Computed values

## GaZrF7 (space group Pnma)
r2SCAN meta-GGA results
unit-cell volume (72 atoms): 877.7 Å³

## Ca8Au3Si12 (space group Amm2)
r2SCAN meta-GGA results
unit cell volume: 1002 Å³
number of atoms in the cell: 46

## Ti3MoAl2 (space group P-3m1)
r2SCAN+rVV10 results
unit cell volume: 95.03 Å³
number of atoms in the cell: 6

## Zr2CrWTa4C8 (space group P-1)
MACE-MPA-0 (machine-learned potential) results
volume of the conventional unit cell (16 atoms): 179.5 Å³

## Pd6TeS (space group Amm2)
r2SCAN meta-GGA results
remark: doubtful: it relaxed to a cell whose proportions differ from the given one's by over 8%
cell volume V (16 atoms): 275.8 Å³

## Ba3NaTa4Ir4 (space group I4mm)
SG4 results
volume of the conventional unit cell (24 atoms): 612.9 Å³

## WReS2Se2 (space group Pm)
r2SCAN+D3(BJ) results
cell volume V (12 atoms): 229.5 Å³

## Ca3Nd2PuN6 (space group C2/m)
r2SCAN meta-GGA results
cell volume: 374.2 Å³
number of formula units Z: 2

## C8H14Cl4O5Sn2 (space group P-1)
r2SCAN+rVV10 results
unit cell volume: 817.1 Å³
number of formula units Z: 2

## CuSO4 (space group C2/c)
r2SCAN+U results
unit cell volume: 271.2 Å³
number of formula units Z: 4

## PbRhF6 (space group R-3)
DFT (PBEsol) results
unit cell volume (hexagonal axes, Z = 3): 377.2 Å³
volume per atom: 15.72 Å³

## NbSe2 (space group P6_3/mmc)
GFN1-xTB (tight binding) results
cell volume V: 208.7 Å³
number of atoms in the cell: 12